Simulation summary

Formula & Symmetry & Method & Plasma frequency [eV] & Rms Fermi velocity [×10⁵ m/s] & Resistivity times mean free path [×10⁻¹⁶ Ω m²] & Lowest plasma frequency [eV] & Highest plasma frequency [eV] & Resistivity times mean free path along best axis [×10⁻¹⁶ Ω m²] \\
\hline
chromium oxide (Cr5O8) & #12 & r2SCAN+U & 1.22 & 1.11 & 39.0 & 0.75 & 1.68 & 22.6 \\